Calculated properties

crystal & space group & system & method & entropy at 298.15 K [J/(mol K)] \\
\hline
MoP & P-6m2 & at 8 GPa & PBEsol & 39.08 \\
ordered W$_{0.5}$Mo$_{0.5}$Si$_2$ & P4/mmm & - & PBEsol & 61.86 \\
CdMgS2 & P3m1 & - & PBEsol & 125.40 \\
CaBe$_2$As$_2$ & P$\bar{3}$m1 & - & PET-OMAD-S (machine-learned potential) & 120.90 \\
Ga$_3$NP$_2$ & P3m1 & - & PBEsol & 148.98 \\
ordered Mg$_{0.5}$Cd$_{0.5}$Te & P3m1 & - & PBEsol & 86.96 \\
In$_3$NP$_2$ & P3m1 & - & PBEsol & 183.84 \\
AlBN$_2$ & P$\bar{4}$m2 & - & PET-OMAD-S (machine-learned potential) & 30.844 \\
CdZnSe2 & P3m1 & - & PBEsol & 160.92 \\
NiAs-type titanium arsenide (TiAs) & - & - & PET-OMAD-S (machine-learned potential) & 57.58 \\
BaHgO$_2$ & R$\bar{3}$m & - & PET-OMAD-S (machine-learned potential) & 140.16 \\
NbMo$_2$ & I4/mmm & - & PET-OMAD-S (machine-learned potential) & 86.70 \\